{"formula": "Li4Ni3Cr3Te2O16", "sg": "Cm", "xc": "r2SCAN+U", "energy above hull [meV/atom]": 19, "states at Fermi level [per eV per atom]": 0.15, "unenhanced Sommerfeld coefficient [mJ/(mol K²)]": 9.8, "density [g/cm³]": 5.12, "formation energy with spin-orbit coupling [eV/atom]": -1.800}
{"formula": "Yb2Pd(BO3)2", "sg": "P-1", "xc": "DFT (r2SCAN)", "energy above hull [meV/atom]": 226, "cohesive energy [eV/atom]": 6.06, "states at Fermi level [per eV per atom]": 0.98, "unenhanced Sommerfeld coefficient [mJ/(mol K²)]": 25.3, "density [g/cm³]": 7.39, "formation energy with spin-orbit coupling [eV/atom]": -2.648}
{"formula": "BaCuZnP2", "sg": "C2/m", "xc": "DFT (r2SCAN)", "energy above hull [meV/atom]": 94, "cohesive energy [eV/atom]": 3.49, "states at Fermi level [per eV per atom]": 0.30, "unenhanced Sommerfeld coefficient [mJ/(mol K²)]": 3.50, "density [g/cm³]": 5.01}
{"formula": "amorphous Ta80Hf14Al6 oxide", "xc": "r2SCAN+rVV10", "remark": "a learned potential made the glass", "vibrational entropy at 300 K [k_B per atom]": 2.44, "zero-point energy [meV/atom]": 72.3}
{"formula": "CuC2N2S2", "sg": "C2/m", "xc": "PBEsol+DMFT", "electronic heat capacity coefficient γ [mJ/(mol K²)]": 20.160}
{"formula": "La2RhGa", "sg": "Amm2", "xc": "PBEsol+DMFT", "electronic heat capacity coefficient γ [mJ/(mol K²)]": 6.940}
{"formula": "Ti2Ga5", "sg": "P4/mbm", "xc": "PBEsol+DMFT", "electronic heat capacity coefficient γ [mJ/(mol K²)]": 11.256}
{"formula": "CoAu2NiIn", "sg": "P3m1", "case": "constrained to the CoAu2AgIn lattice", "xc": "PBEsol+DMFT", "electronic heat capacity coefficient γ [mJ/(mol K²)]": 117.15}
{"formula": "Be2Si2P3As", "sg": "C2", "xc": "DFT (PBEsol)", "lowest optical phonon at the zone centre (negative if imaginary) [cm⁻¹]": 152.6, "mean linear thermal expansion coefficient at 300 K [10⁻⁶/K]": 4.166, "mean Grüneisen parameter at 300 K": 0.629, "heat capacity at constant pressure at 300 K [J/(mol K)]": 153.68, "entropy at 298.15 K [J/(mol K)]": 146.24}
{"formula": "LaNi2Ag3", "sg": "P6/mmm", "xc": "DFT (r2SCAN)", "energy above hull [meV/atom]": 147, "cohesive energy [eV/atom]": 3.71, "states at Fermi level [per eV per atom]": 0.34, "unenhanced Sommerfeld coefficient [mJ/(mol K²)]": 4.74, "density [g/cm³]": 8.87}
{"formula": "Fe6AlSi", "sg": "P4/mmm", "xc": "DFT (r2SCAN)", "energy above hull [meV/atom]": 9, "cohesive energy [eV/atom]": 4.72, "states at Fermi level [per eV per atom]": 0.44, "unenhanced Sommerfeld coefficient [mJ/(mol K²)]": 8.24, "density [g/cm³]": 6.86}
{"formula": "Sc6In2O", "sg": "Fm-3m", "xc": "DFT (r2SCAN)", "lowest optical phonon at the zone centre (negative if imaginary) [cm⁻¹]": 106.8, "mean linear thermal expansion coefficient at 300 K [10⁻⁶/K]": 11.13, "mean Grüneisen parameter at 300 K": 1.377, "heat capacity at constant pressure at 300 K [J/(mol K)]": 218.25, "entropy at 298.15 K [J/(mol K)]": 287.19}
{"formula": "Rh3Sb2As2", "sg": "P21/c", "xc": "DFT (r2SCAN)", "energy above hull [meV/atom]": 98, "cohesive energy [eV/atom]": 4.33, "states at Fermi level [per eV per atom]": 0.54, "unenhanced Sommerfeld coefficient [mJ/(mol K²)]": 8.96, "density [g/cm³]": 8.67, "formation energy with spin-orbit coupling [eV/atom]": -0.446}
{"formula": "Ni3Mo2O6", "sg": "C2/m", "xc": "harmonic phonons (r2SCAN+U, with PBEsol+U's Born charges)", "ratio of the lowest phonon gap's upper edge to its lower (1 if there is no gap) by r2SCAN+U": 1.2, "zero-point energy by r2SCAN+U [meV per atom]": 62.6, "vibrational entropy at 298 K by r2SCAN+U [J/(mol K)]": 206, "harmonic heat capacity at 298 K by r2SCAN+U [J/(mol K)]": 217, "harmonic heat capacity per volume at 298 K by r2SCAN+U [MJ/(m³·K)]": 3.06}
{"formula": "Hf2NiPtCu2Al2", "sg": "P-4m2", "xc": "DFT (r2SCAN)", "energy above hull [meV/atom]": 38, "cohesive energy [eV/atom]": 5.40, "states at Fermi level [per eV per atom]": 0.36, "unenhanced Sommerfeld coefficient [mJ/(mol K²)]": 6.80, "density [g/cm³]": 11.03, "formation energy with spin-orbit coupling [eV/atom]": -0.646}
{"formula": "BaLaNi2As2", "sg": "P-3m1", "xc": "PBEsol+DMFT", "electronic heat capacity coefficient γ [mJ/(mol K²)]": 7.134}
{"formula": "TaCo3", "sg": "P6_3/mmc", "case": "(0001)-oriented surface, 10.3 Å slab", "xc": "PBEsol+DMFT", "electronic heat capacity coefficient γ [mJ/(mol K²)]": 27.456}
{"formula": "V2GaAl2", "sg": "C2/c", "xc": "DFT (r2SCAN)", "cohesive energy [eV/atom]": 4.11, "states at Fermi level [per eV per atom]": 0.43, "unenhanced Sommerfeld coefficient [mJ/(mol K²)]": 5.05, "density [g/cm³]": 5.10}
{"formula": "Al2TeSe2", "sg": "I4_1md", "xc": "r2SCAN+rVV10", "vibrational entropy (50 K) [J/(mol K)]": 27.0, "vibrational entropy (100 K) [J/(mol K)]": 65.0, "vibrational entropy (200 K) [J/(mol K)]": 125.0, "vibrational entropy (298 K) [J/(mol K)]": 168.0, "vibrational entropy (600 K) [J/(mol K)]": 250.5, "vibrational entropy (1000 K) [J/(mol K)]": 313.0}
{"formula": "a-In-Zn-Al-O (cation ratio In:Zn:Al = 81:12:7)", "xc": "r2SCAN+rVV10", "remark": "a learned potential made the glass", "vibrational entropy at 300 K [k_B per atom]": 2.67, "zero-point energy [meV/atom]": 61.3}
{"formula": "amorphous Al56Lu33Si11 oxynitride with 50% N", "xc": "r2SCAN+rVV10", "remark": "a learned potential made the glass", "vibrational entropy at 300 K [k_B per atom]": 1.97, "zero-point energy [meV/atom]": 83.0}
{"formula": "Sb", "sg": "Pm-3m", "xc": "r2SCAN+rVV10", "energy above hull [meV/atom]": 46, "cohesive energy [eV/atom]": 2.75, "states at Fermi level [per eV per atom]": 0.46, "unenhanced Sommerfeld coefficient [mJ/(mol K²)]": 1.09, "density [g/cm³]": 6.97, "formation energy with spin-orbit coupling [eV/atom]": 0.046, "experiment": "Sb (R-3m): cohesive energy 264.4 kJ/mol, or 2.74 eV per atom, Sommerfeld coefficient 0.11 mJ/(mol K²) (low-temperature heat capacity), density 6.69 g/cm³ (300 K); Sb (amorphous, IV explosive): formation enthalpy 2.54 kcal/mol (298 K)"}
{"formula": "PdAg2F", "sg": "P-6m2", "xc": "DFT (r2SCAN)", "energy above hull [meV/atom]": 23, "cohesive energy [eV/atom]": 3.29, "states at Fermi level [per eV per atom]": 0.29, "unenhanced Sommerfeld coefficient [mJ/(mol K²)]": 2.76, "density [g/cm³]": 9.65}
{"formula": "CaLa4Sb5", "sg": "Immm", "xc": "r2SCAN+rVV10", "energy above hull [meV/atom]": 54, "cohesive energy [eV/atom]": 4.69, "states at Fermi level [per eV per atom]": 0.49, "unenhanced Sommerfeld coefficient [mJ/(mol K²)]": 11.5, "density [g/cm³]": 5.81, "formation energy with spin-orbit coupling [eV/atom]": -1.390}
{"formula": "CoAl with 5/10 substitution of Co atoms by Cu", "xc": "DFT (r2SCAN)", "volume change on forming from the elements [%]": -9.76, "heat of formation [eV/atom]": -0.4071, "energy above competing phases [eV/atom]": -0.0172}
{"formula": "Ca2GaRuO6", "sg": "P2_1/c", "xc": "DFT (r2SCAN)", "vibrational entropy (50 K) [J/(mol K)]": 7, "vibrational entropy (100 K) [J/(mol K)]": 37, "vibrational entropy (200 K) [J/(mol K)]": 116, "vibrational entropy (298 K) [J/(mol K)]": 187, "vibrational entropy (600 K) [J/(mol K)]": 339, "vibrational entropy (1000 K) [J/(mol K)]": 461}
{"formula": "trigonal BaSi2", "sg": "P-3m1", "case": "at 0.5 GPa", "xc": "DFT (r2SCAN)", "entropy at 298.15 K [J/(mol K)]": 94.26}
{"formula": "SrCe3V4O16", "sg": "P-4m2", "xc": "r2SCAN+U", "energy above hull [meV/atom]": 0.0, "states at Fermi level [per eV per atom]": 0.56, "unenhanced Sommerfeld coefficient [mJ/(mol K²)]": 31.9, "density [g/cm³]": 4.60}
{"formula": "Mg2Ta2Ir3", "sg": "R-3m", "xc": "DFT (r2SCAN)", "energy above hull [meV/atom]": 50, "cohesive energy [eV/atom]": 6.37, "states at Fermi level [per eV per atom]": 0.31, "unenhanced Sommerfeld coefficient [mJ/(mol K²)]": 5.18, "density [g/cm³]": 13.31, "formation energy with spin-orbit coupling [eV/atom]": -0.563}
{"formula": "Ti6Al2O", "sg": "P-3m1", "xc": "PBEsol+DMFT", "electronic heat capacity coefficient γ [mJ/(mol K²)]": 24.462}
{"formula": "UFe2P2", "sg": "I4/mmm", "xc": "DFT (r2SCAN)", "energy above hull [meV/atom]": 0.0, "cohesive energy [eV/atom]": 5.06, "states at Fermi level [per eV per atom]": 0.72, "unenhanced Sommerfeld coefficient [mJ/(mol K²)]": 8.45, "density [g/cm³]": 9.60, "formation energy with spin-orbit coupling [eV/atom]": -0.753}
{"formula": "Co2Ag2Cu", "sg": "R3m", "xc": "PBEsol+DMFT", "electronic heat capacity coefficient γ [mJ/(mol K²)]": 118.55}